Computed values

CaCu₁₀In (No. 47) by r²SCAN => heat of formation -0.03 eV/atom
CaZrN₂ (No. 129) by PET-OMat-S (machine-learned potential) => heat of formation -1.42 eV/atom
BiSc2MoO8 (Cmmm) by r²SCAN => heat of formation -2.53 eV/atom
perovskite KMgF₃ (No. 221) by r2SCAN+rVV10 => heat of formation -3.62 eV/atom
RuIrCo (No. 156) by r²SCAN (remark: doubtful: it includes the strain energy of another functional's geometry) => heat of formation 0.04 eV/atom
V₂RhGa (No. 123) by r²SCAN => heat of formation -0.40 eV/atom
ScTiCuAl₃ (No. 156), 1 + 1 superlattice by HSE06 (remark: doubtful: it includes the strain energy of another functional's geometry) => heat of formation -0.41 eV/atom
1T-HfTe₂ (No. 164) by rev-vdW-DF2 => heat of formation -0.81 eV/atom
NiPd₃Pt₄ (No. 12) by r²SCAN => heat of formation -0.05 eV/atom
Li₆BaHf₂Ti₆O₂₀ (No. 148) by r2SCAN+U => heat of formation -3.13 eV/atom
RhPtAs (No. 216) by HSE06 (remark: doubtful: it includes the strain energy of another functional's geometry) => heat of formation -0.50 eV/atom
La2CuAg3Al4 (P-4m2) by r²SCAN => heat of formation -0.37 eV/atom